First-principles data

Crystal	Symmetry	Functional	Remark	Result
FeCN2	P-6m2	OFR2	-	net magnetisation per formula unit 0.00 μ_B
LiSiPS	Pca21	DFT-r2SCAN	-	net magnetic moment 0.00 μB per formula unit
SrAg2CuF8	I-4	MS1	another spin order may be lower	net moment 1.00 μB/formula unit
D022 VNi3	I4/mmm	rev-vdW-DF2	-	magnetic moment 0.00 μB/formula unit
Cs2NaAcI6	P21/c	r²SCAN+rVV10	-	magnetic moment 0.00 μB/formula unit
Bi2Al4O9	Pbam	r²SCAN+rVV10	-	net moment 0.00 μB/formula unit
HBr2	P-1	r²SCAN+rVV10	-	magnetic moment 0.00 μB per formula unit
ScMn4Ga8	I4/mmm	DFT-r2SCAN	-	magnetic moment 10.11 μB/formula unit
LaPt2Sn2	Pmmn	DFT-r2SCAN	-	magnetic moment 0.00 μB per formula unit
CsInVCl6	P312	r²SCAN+U+rVV10	-	total spin moment per formula unit 0.00 μB
ScTiCo2Si2	Pmn21	DFT-r2SCAN	-	net magnetic moment 0.00 μB/formula unit
TeSeO4	Ima2	r²SCAN+rVV10	-	total moment μ_tot 0.00 μB per formula unit
AgCo8	I4/mmm	DFT (LDA)	another spin order may be lower	net moment per formula unit 12.42 μB
YV6Sn6	P6/mmm	DFT-PBEsol	-	magnetic moment per formula unit 0.00 μB
Ti17Al12	I-43m	DFT-r2SCAN	-	magnetic moment 0.00 μB/formula unit
FrCuCl3	C2/c	r²SCAN+rVV10	-	magnetic moment 0.00 μB per formula unit
Ni2Al2Si	P-3m1	DFT-r2SCAN	-	magnetic moment 0.00 μB/formula unit
Y5Sb4Se	I4/m	DFT-r2SCAN	-	total spin moment 0.00 μB/formula unit
Mn3PtAu2Sb3	P3m1	DFT-PBE	another spin order may be lower	net magnetisation per formula unit 13.71 μ_B
Fe3AlSi5	Cmm2	DFT-r2SCAN	-	net moment per formula unit 0.00 μB
Sr2P2S6	P21/c	r²SCAN+rVV10	-	net magnetic moment 0.00 μB per formula unit
In3MoO6	P1	r²SCAN+U	-	net moment per formula unit 0.00 μB
RbH2PO4	P21/c	DFT-r2SCAN	-	total moment μ_tot 0.00 μB per formula unit
Li2CrF5	C2/m	r²SCAN+U	-	total magnetic moment 0.00 μB per formula unit
Rb4IrO4	C2/m	DFT-PBEsol	doubtful: two programs disagree under PBEsol; other calculations of this phase find no net moment	magnetic moment per formula unit 3.00 μB
Mg3Cr2O7	Cmc21	r²SCAN+U	-	net magnetic moment 0.00 μB per formula unit
SrCuTeO6	P312	PBEsol+D3(BJ)	doubtful: the run may have ended in a false, metastable or unconverged electronic or spin state	total magnetic moment 0.00 μB/formula unit
VSb3Te8	R-3m	rev-vdW-DF2	another spin order may be lower	total spin moment 1.30 μB per formula unit
FeCoPtNi	Pmmm	DFT-PBEsol	-	magnetic moment 5.52 μB/formula unit
LiInSnGeN4	Pc	r²SCANh	-	total magnetic moment 0.00 μB per formula unit
BaFe2Sb2	I4/mmm	r²SCAN+rVV10	-	net magnetic moment 0.00 μB/formula unit
Fe3Al	Fm-3m	DFT (LDA)	-	total spin moment 5.91 μB per formula unit